According to PBE+D3(BJ), triclinic MnS2 in P-1 has a cell volume V of 187.5 Å³, a number of formula units Z of 4 and a volume per atom of 15.63 Å³.
According to r2SCAN, rhombohedral Rh4Mn3Hf in R-3m has a cell volume V (hexagonal axes) of 355.2 Å³, a number of atoms in the cell of 24 and a volume per atom of 14.80 Å³.